{"compound": "BaGdCuSe2S", "space_group": "Cmcm", "method": "DFT-HSE06", "calculated least direct gap [eV]": 2.22}
{"compound": "lawsonite (CaAl2Si2O7(OH)2·H2O)", "space_group": "Cmcm", "method": "MS2", "calculated least direct gap [eV]": 5.75}
{"compound": "RbTeSe", "space_group": "C2", "method": "DFT-HSE06", "calculated least direct gap [eV]": 1.24, "calculated band gap with spin-orbit coupling [eV]": 1.19}
{"compound": "C20H22O6", "space_group": "C2", "method": "r2SCAN+rVV10", "calculated least direct gap [eV]": 4.28}